Calculated properties

When BaSn3S4 [Pm, no. 6] is calculated with the RPA on formation and cohesion (on r²SCAN's orbitals) (remark: from white Sn), the formation energy by the RPA is -0.99 eV per atom.